First-principles data

Formula & Space group & Method & Reflectance at 450 nm [%] & Reflectance at 550 nm [%] & Reflectance at 633 nm [%] & Reflectance at 650 nm [%] \\
\hline
Ta$_2$ZrN & P4/nmm, tetragonal & DFT-r2SCAN & 48 & 50 & 59 & 61 \\
YScNiRu & F-43m & DFT-r2SCAN & 41 & 42 & 50 & 53 \\
Eu$_2$O$_2$CN$_2$ & P-3m1, trigonal & DFT-r2SCAN & 13 & 12 & 11 & 12 \\
CrMoW$_2$ & P4/mmm, tetragonal & DFT-r2SCAN & 59 & 57 & 54 & 55 \\
Y3Pt2Zn & P4/mmm & DFT-r2SCAN & 34 & 50 & 55 & 56 \\
Pd2Pt7GaSb2 & Cmmm & DFT-r2SCAN & 61 & 61 & 63 & 63 \\
Rh$_4$La$_3$Ge$_4$ & I-43m, cubic & DFT-r2SCAN & 48 & 48 & 49 & 51 \\
RhCoZr$_6$ & I4/mmm, tetragonal & DFT-r2SCAN & 53 & 58 & 62 & 62 \\